With PBEsol, we obtain for tetragonal La3Mg4Lu (space group P4/mmm, #123) a volume per atom of 28.5 Å^3/atom.